compound  symmetry  theory  remark  result
Ni3Ir2Pt2  C2/m  DFT-r2SCAN  -  magnetic moment per formula unit 4.14 μB
Na2WTcO6  P21/m  r2SCAN+rVV10  -  M_tot 0.00 μB per formula unit
Nb2Pb2Te  P4/nmm  r2SCAN+rVV10  -  magnetic moment per formula unit 0.00 μB
BeSiAs2  Pmc2_1  DFT-r2SCAN  -  magnetic moment 0.00 μB/formula unit
TiAlI6  R3  DFT (LDA)  another spin order may be lower  net moment per formula unit 1.00 μB
Fe4Rh4Pd5  I4/m  DFT-r2SCAN  -  net magnetic moment 18.92 μB per formula unit
LaMn2B2  I4/mmm  DFT-r2SCAN  -  magnetic moment 4.46 μB/formula unit
MnGeTeO6  P-31c  r2SCAN+U+rVV10  -  net magnetic moment 0.00 μB per formula unit
Cs2CdFe(CN)6  Fm-3m  r2SCAN+rVV10  -  net magnetic moment 0.00 μB/formula unit
Pt5Ni  P4/mmm  HISS  doubtful  magnetic moment per formula unit 3.72 μB
rhodochrosite (MnCO3)  R-3c  r2SCAN+U  -  net moment per formula unit 0.00 μB
BaSr5As3  Cm  DFT-r2SCAN  the magnetic order is undecided  magnetic moment 2.48 μB per formula unit
Mg6FeO8  Fm-3m  r2SCAN+U  -  total magnetic moment 0.00 μB/formula unit
V2Hf2S7Se  P3m1  DFT-r2SCAN  another spin order may be lower  total magnetic moment 2.08 μB per formula unit
NaAsP2Se3S3  R3  DFT-r2SCAN  -  magnetic moment 0.00 μB/formula unit
L12 Zr3Al  -  PBE+D3  -  net magnetic moment per f.u. 0.00 Bohr magnetons